DFT results

With PBEsol+DMFT, we obtain for tetragonal Co₃Ga (No. 139) an electronic specific-heat coefficient γ of 59.84 mJ/(mol K²).